1. Ce2RhIr3Si4 (P-4m2): r2SCAN unit cell volume (Z = 1) 170.4 Å³